DFT results

r²SCAN run on GaSiTaZn [I-4m2] finished: unit cell volume (8 atoms) = 118.8 Å³, volume per atom = 14.85 Å³
PBE run on Ge2O6Zr [C222] finished: unit cell volume (18 atoms) = 358.3 Å³
PBEsol run on Pb2Hg2SeTe3 [Cm] (remark: doubtful: it relaxed to a cell whose proportions differ from the given one's by over 8%) finished: unit cell volume (16 atoms) = 527.3 Å³
CHGNet 0.3.0 (machine-learned potential) run on CaO6PtSrZr [Pmmm] finished: unit-cell volume = 136.3 Å³, number of formula units Z = 1